At the GGA-PBE level, MnFe2As3 [P63/mcm] shows a magnetization M of 0.00 Bohr magnetons per atom.
At the r²SCAN level, monoclinic ScRh3O6 [C2/m, #12] shows a theoretical band gap of 1.72 eV.
According to r2SCAN+rVV10, tetragonal Tl2HgSnSe4 [I-42m, #121] has a magnetization M of 0.00 Bohr magnetons per atom.
According to r2SCAN+rVV10, LiF [P63/mmc] has a formation enthalpy of -3.17 eV atom⁻¹. When LiF (Fm-3m) is measured, the formation enthalpy is -612 kJ/mol (standard enthalpy).